First-principles data

ZnIr$_{6}$Ti$_{5}$ [Immm] / r²SCAN / perceptual lightness L*: 79 / color coordinate a*: 1 / colour coordinate b*: 0.00 / C*$_{ab}$: 1
V$_{2}$TaN [C2/m] / HSE06 (remark: without LO-TO splitting) / highest-frequency Γ mode without LO–TO splitting: 731 cm⁻¹
TlNa$_{3}$Br$_{6}$ [P2$_{1}$/c] / r2SCAN+rVV10 / atomic volume: 28 A^3/atom
Al$_{3}$PtRu$_{2}$ [Cmmm] / r2SCAN+rVV10 / calculated bandgap energy: 0.0 eV